Computed values

Compound, Symmetry, Method, Remark, Result
potassium aluminum oxide (KAlO2), I-42d, r2SCAN meta-GGA, -, unit cell volume 229.7 Å³; number of atoms in the cell 16
silver oxide (Ag2O), Imma, r2SCAN meta-GGA, -, unit cell volume (Z = 4) 197.6 Å³
nickel palladium antimonide (Ni3Pd6Sb), P4/nmm, r2SCAN meta-GGA, -, unit cell volume 285.2 Å³; number of formula units Z 2
RbMnFeCl5, C2/c, r²SCAN+U+rVV10, -, unit cell volume 854.7 Å³; number of formula units Z 4; volume per atom 26.71 Å³
Zn2SbTi3O8, R-3m, HSE06 hybrid DFT, -, "unit cell volume (hexagonal axes, Z = 3) 481.0 Å³; volume per atom 11.45 Å³"
fcc Rh, -, PET-OMat-S (machine-learned potential), -, unit cell volume (4 atoms) 56.16 Å³; volume per atom 14.04 Å³
Lu2CI2, R-3m, r²SCAN+rVV10, -, unit cell volume (hexagonal axes) 378.0 Å³; number of formula units Z 3; volume per atom 25.20 Å³
Ta2MoCN2, Pm, r²SCAN+D3(BJ), -, unit cell volume 67.23 Å³; number of formula units Z 1; volume per atom 11.21 Å³
Ta2SeS, P-6m2, PET-MAD-S 1.6 (machine-learned potential), -, unit cell volume 64.92 Å³; number of formula units Z 1; volume per atom 16.23 Å³
rhombohedral LaFeO3, -, DFT (PBEsol), doubtful, unit cell volume (hexagonal axes) 334.5 Å³; number of atoms in the cell 30; volume per atom 11.15 Å³
Rb2Ba3Au18, R-3m, r²SCAN+rVV10, -, "unit cell volume (hexagonal axes, 69 atoms) 1621 Å³"
MgZrSi, Pnma, DFT (PBEsol), -, unit cell volume (12 atoms) 216.4 Å³; volume per atom 18.03 Å³
LaY2Sc2 intermetallic, P4/mbm, r2SCAN meta-GGA, -, unit cell volume (Z = 2) 315.2 Å³; volume per atom 31.52 Å³
antiperovskite Na3OI, -, MACE-MPA-0 (machine-learned potential), -, unit cell volume 107.6 Å³; number of atoms in the cell 5
barium cadmium chromium oxide (Ba3CdCrO6), R-3c, PBE+U, -, unit cell volume (hexagonal axes) 1066 Å³; number of atoms in the cell 66
Gd2S3-type Sc2O3, Pnma, MACE-MPA-0 (machine-learned potential), -, unit cell volume 213.4 Å³; number of formula units Z 4
MgBe3Te4, I-42m, r²SCAN+rVV10, -, unit cell volume 400.5 Å³; number of formula units Z 2
manganese rhodium oxide (MnRh2O4), Fd-3m, PBE+U, -, unit cell volume (Z = 8) 664.2 Å³
La4Pt2Au, I-42d, DFT (PBEsol), -, unit cell volume 749.0 Å³; number of atoms in the cell 28; volume per atom 26.75 Å³
CsRbAgSb, Ama2, PET-OMAD-S (machine-learned potential), -, unit cell volume 614.4 Å³; number of atoms in the cell 16
petedunnite (CaZnSi2O6), C2/c, rigid-ion Morse (force field), -, unit cell volume 444.8 Å³; number of formula units Z 4
TaP2, C2/m, PET-OMAD-S (machine-learned potential), -, unit cell volume (12 atoms) 186.8 Å³
ZnZrO3, R-3c, r²SCAN+rVV10, -, "unit cell volume (hexagonal axes, Z = 6) 357.9 Å³"
antifluorite Li2Te, Fm-3m, DFT (PBEsol), -, unit cell volume (12 atoms) 268.0 Å³; volume per atom 22.34 Å³